DFT results

crystal & symmetry & method & remark & result \\
\hline
Y2CoRhB2N2 & P-4m2 & r2SCAN meta-GGA & - & small-sphere absorption in water over the 400–700 nm range 19 μm²/μm³; small-sphere absorption in water over the 700–1350 nm range 6.5 μm²/μm³ \\
Fe₅Pt₃ & No. 65 & r2SCAN meta-GGA & - & largest atom-resolved magnetic moment 3.22 Bohr magnetons; saturation magnetization 1.77 T; absolute value of the spin polarization at EF 55 %; FM stabilisation energy against the most favourable competing order 90 meV per magnetic atom \\
amorphous Zn57Sn43 oxide & - & r²SCAN+rVV10 & a learned potential made the glass & constant-volume specific heat (harmonic approximation, 500 K) 0.493 J g⁻¹ K⁻¹; constant-volume specific heat (harmonic approximation, 600 K) 0.508 J g⁻¹ K⁻¹ \\
V₁₂Fe₃Co & No. 47 & r2SCAN meta-GGA & - & average Bader volume per V atom 11.2 Å³; average Bader volume per Fe atom 16.1 Å³; average Bader volume per Co atom 16.2 Å³ \\
MoMnRh₂ & No. 139 & r2SCAN meta-GGA & - & maximum local spin magnetic moment μ_spin within a sphere 3.60 Bohr magnetons \\
CsAgS & Cmcm & r²SCAN+rVV10 & - & electron effective mass 0.41 mₑ \\
AuBi₂As & No. 166 & r²SCAN+rVV10 & - & width of the photon-energy range with hyperbolic dispersion 0.00 eV; mean interband ε″ (800–2500 nm) 68 \\
TiRhIrIn & No. 119 & r2SCAN meta-GGA & - & maximum ρλ over the transport axes 88.1 ×10⁻¹⁶ Ω m² \\